DFT results

| Crystal | Space group | Case | Theory | Cu solution energy E_sol [eV] | Solution energy of Cu at the solubility limit [eV] | Volume change per Cu solute atom [Å^3] | Change in heat of solution ΔH_sol on going from the elemental reference to saturation [eV] |
|---|---|---|---|---|---|---|---|
| WOs₃B₆ | P-6m2 | dilute Cu solute | r²SCAN | 2.15 | 2.15 | -0.9 | 0.00 |